Simulation summary

At the r2SCAN+rVV10 level, Rb$_2$LiVSe$_4$ (Fddd) shows an E$_{form}$ of -1.24 eV atom⁻¹.
At the r2SCAN+rVV10 level, a MgGeAs$_2$(110)/AgAlSe$_2$(110) heterostructure (remark: not checked against measurements) shows a VBM of MgGeAs$_2$ relative to AgAlSe$_2$ of 0.58 eV and a CBM of MgGeAs$_2$ relative to AgAlSe$_2$ of 0.02 eV.
According to r2SCAN+rVV10, C$_7$H$_7$IO$_2$ (P2$_1$) has an electron density-of-states effective mass of 14 mₑ, an effective density of states for electrons at T = 300 K of 1.3e+21 per cm³, an E$_{CB2}$ − E$_{CB1}$ of 0.00 eV, a hole effective mass of 3.8 mₑ, a density of states effective mass of holes of 6.0 mₑ and a N$_V$ (300 K) of 3.7e+20 per cm³.
According to r2SCAN+U, Cu$_3$GeTa$_3$O$_{11}$ (R$\bar{3}$c) has a net magnetization of 0.00 Bohr magnetons per atom.
According to r2SCAN with HSE06 band edges, O vacancy in Sr4Hf3SnO12 (P-1) (site 2i at 0.43 0.51 0.75, in the growth that favours it most) (remark: further charges may be stable) has a charge-state +2 formation energy (E$_F$ at the VB maximum) of -4.03 eV, a charge-state +1 formation energy (E$_F$ at the VB maximum) of -1.11 eV and a charge-state 0 formation energy (E$_F$ at the VB maximum) of 1.87 eV.
According to r2SCAN+SOC, the (10-10) surface of Ba2MgF6 (P-3m1) (9.9 Å film) has an E$_{vac}$ − E$_{CBM}$ of 0.30 eV.
At the HSE12 level, AgBC$_4$N$_4$ (silver tetracyanoborate) (P$\bar{4}$3m) (under biaxial strain of +1.6% in the (001) plane, other dimensions fixed) shows a calculated lowest direct bandgap of 6.770 eV and a median energy of optical transitions of 10.55 eV.
At the DFT-r2SCAN level, Sc$_2$ReB$_6$ (Pbam) shows a G-modulus of 208 GPa, a Young modulus of 481 GPa, a Poisson coefficient of 0.16, a crystallographic density D$_x$ of 6.49 g/cm³, a K of 233 GPa and an elastic anisotropy index Aᵁ of 0.05.
According to r2SCAN+rVV10 and r2SCAN, ZnAlSbTe (R3m) has a wavenumber of the most intense Raman band of 325 cm^-1, a percent of the area under the Raman spectrum due to the strongest band of 33, a Raman scattering efficiency S of the strongest mode of 410 ×10⁻⁹ per cm per sr, a Raman scattering efficiency dS/dΩ summed over all modes of 1300 ×10⁻⁹ per cm per sr and an orientationally averaged clamped-ion permittivity of 9.02.
According to r2SCAN, for the best-conducting or the mean polarisation, Li$_4$Bi$_2$O (I4/mmm) has a ħω_p of the lowest plasmon (most conductive polarisation or polarisation average) of 3.84 eV.
According to r2SCAN+rVV10, CdFeCl$_{14}$ (P1) has a conduction-band effective mass along the [1$\bar{1}$0] axis of 31 mₑ.
At the DFT-r2SCAN level, monoclinic Ba1 F5 In1 (#15) shows a cell volume per atom of 19.9 Å^3/atom.